Simulation summary

AlInTe4Zn (I-4); HSEsol; conventional cell volume: 437.8 Å³; number of formula units Z: 2; volume per atom: 31.27 Å³
rutile NiF2 (P42/mnm); CHGNet 0.3.0 (machine-learned potential); unit cell volume: 69.24 Å³; number of atoms in the cell: 6
As4B2Ga3Sb (Cm); PET-MAD-S 1.6 (machine-learned potential); cell volume V: 394.0 Å³; number of formula units Z: 2; volume per atom: 19.70 Å³
F8TaY (P-1); HSE06+D3; volume of the conventional unit cell (Z = 2): 255.2 Å³
HfGe2O6 (P-31m); r2SCAN meta-GGA; conventional cell volume: 92.97 Å³; number of formula units Z: 1
SrNiAgZn (R3m); r²SCAN+rVV10; unit cell volume (hexagonal axes, 12 atoms): 254.7 Å³
PZT 50/50 (P4mm); SevenNet-l3i5+D3(BJ) (machine-learned potential); unit-cell volume: 139.1 Å³; number of atoms in the cell: 10
AgAl2SiSr (Imm2); r²SCAN+D3(BJ)-ATM; cell volume: 205.1 Å³; number of atoms in the cell: 10
PdAuInSb (P3m1); DFT (PBEsol); volume of the conventional unit cell: 83.80 Å³; number of atoms in the cell: 4; volume per atom: 20.95 Å³
AlNb (P63/mmc); r2SCAN meta-GGA; unit cell volume: 69.04 Å³; number of formula units Z: 2; volume per atom: 17.26 Å³
Au2Pt3Rh3Zn4 (I4/mmm); DFT (PBEsol); cell volume: 341.8 Å³; number of formula units Z: 2; volume per atom: 14.24 Å³
C2N3Ti4V (R3m); DFT (PBEsol); cell volume (hexagonal axes): 280.9 Å³; number of formula units Z: 3; volume per atom: 9.364 Å³
CuGa4Ir2Sr (R-3m); PET-OMat-S (machine-learned potential); unit cell volume (hexagonal axes): 440.6 Å³; number of formula units Z: 3; volume per atom: 18.36 Å³
Gd6MnSn2 (P-62m); DFT (PBE); volume of the unit cell (Z = 1): 259.0 Å³; volume per atom: 28.78 Å³
In2Te (Cmcm); DFT (PBEsol); unit cell volume: 362.8 Å³; number of formula units Z: 4; volume per atom: 30.23 Å³
Ru2VGe (Fm-3m); DFT (PBE); unit-cell volume: 218.7 Å³; number of atoms in the cell: 16
EuGeSi (I41md); r2SCAN meta-GGA; unit-cell volume: 266.2 Å³; number of formula units Z: 4; volume per atom: 22.18 Å³
Cu11O12 (P-1); r²SCAN+U+rVV10; volume of the conventional unit cell: 242.4 Å³; number of formula units Z: 1
Cu3InS2 (C2/m); DFT (PBEsol); unit cell volume: 405.9 Å³; number of atoms in the cell: 24; volume per atom: 16.91 Å³
AlGeRe (P4/nmm); r²SCAN+rVV10; volume of the conventional unit cell: 85.44 Å³; number of formula units Z: 2
Mg4NaOs2Rh18Y13Zr2 (P4/mmm); r2SCAN meta-GGA; volume of the unit cell: 743.2 Å³; number of atoms in the cell: 40; volume per atom: 18.58 Å³
CdSnMg2O4 (Imm2); DFT (PBEsol); cell volume: 256.1 Å³; number of formula units Z: 2
half-Heusler LuNiSb (F-43m); PBE+U; volume of the conventional unit cell: 242.0 Å³; number of atoms in the cell: 12
AgCu2Pt (I4/mmm); EAM (force field) (remark: doubtful: it relaxed to a cell whose proportions differ from the given one's by over 8%); conventional cell volume: 108.2 Å³; number of formula units Z: 2
CuLi3 (Pm-3m); WC; unit cell volume: 58.59 Å³; number of atoms in the cell: 4; volume per atom: 14.65 Å³
O4SiSn (P2); MACE-MPA-0 (machine-learned potential); cell volume (18 atoms): 320.0 Å³
Cu2Fe3Ho (P6/mmm); DFT (PBEsol); volume of the conventional unit cell: 82.41 Å³; number of formula units Z: 1; volume per atom: 13.74 Å³
Pd2Pt2Sn (C2/m); r2SCAN meta-GGA; unit cell volume: 159.4 Å³; number of atoms in the cell: 10
Ir2Cd3H12 (P1); r2SCAN meta-GGA; volume of the conventional unit cell (17 atoms): 172.0 Å³; volume per atom: 10.12 Å³
S5SnSr2 (P21212); HSE06 hybrid DFT; unit cell volume: 761.9 Å³; number of formula units Z: 4
NbVTcGa (F-43m); r2SCAN meta-GGA; unit cell volume: 241.4 Å³; number of formula units Z: 4; volume per atom: 15.09 Å³
AgZrZn2 (P4/mmm); HSE06 hybrid DFT; volume of the conventional unit cell: 69.23 Å³; number of formula units Z: 1